crystal & space group & method & result \\
\hline
As4Ge2MgZn & Pc, No. 7 & PET-OMat-S (machine-learned potential) & conventional cell volume 393.7 Å³; number of formula units Z 2; volume per atom 24.60 Å³ \\
Rb2LiFeO4 & Cmc21 & r2SCAN+U & unit cell volume 525.8 Å³; number of atoms in the cell 32 \\
BeAg2SiS4 & P1 & r2SCAN & cell volume V (24 atoms) 460.9 Å³; volume per atom 19.21 Å³ \\
ilmenite-type NaNbO3 & R-3, No. 148 & r2SCANh & conventional cell volume (hexagonal axes) 381.6 Å³; number of formula units Z 6 \\
AlCuNi & I4mm, No. 107 & PET-OMat-S (machine-learned potential) & volume of the unit cell (Z = 2) 72.33 Å³; volume per atom 12.05 Å³ \\
TiWC2 & R-3m & PET-OMat-S (machine-learned potential) & conventional cell volume (hexagonal axes) 123.9 Å³; number of atoms in the cell 12 \\
Ge2Ir & Fm-3m, No. 225 & rev-vdW-DF2 & cell volume (Z = 4) 211.1 Å³; volume per atom 17.59 Å³ \\
Si2GeSn & Pmm2 & PBEsol & volume of the conventional unit cell (8 atoms) 190.7 Å³ \\
Hg2MgS3 & Immm, No. 71 & LDA & unit-cell volume 231.1 Å³; number of formula units Z 2; volume per atom 19.26 Å³ \\
BiRbS2 & R-3m, No. 166 & MACE-MPA-0 (machine-learned potential) & unit cell volume (hexagonal axes) 355.9 Å³; number of atoms in the cell 12 \\
FeInPt6 & P4/mmm, No. 123 & r2SCAN & cell volume V 123.8 Å³; number of atoms in the cell 8 \\
ZnCr2Se4 & Fd-3m & LDA & volume of the conventional unit cell 1102 Å³; number of formula units Z 8; volume per atom 19.67 Å³ \\
NbO6Pb2Zr & Pmm2, No. 25 & PBEsol & volume of the conventional unit cell (Z = 1) 138.7 Å³ \\
AsNaS2 & P21/c, No. 14 & HSE06+D3 & volume of the conventional unit cell 341.0 Å³; number of atoms in the cell 16 \\
Al2N7Sc3Y2 & R3m, No. 160 & HSE06 & unit cell volume (hexagonal axes) 475.0 Å³; number of atoms in the cell 42 \\
Cd2HgTe4Zn & Cm, No. 8 & r2SCAN & unit cell volume 536.6 Å³; number of atoms in the cell 16; volume per atom 33.54 Å³ \\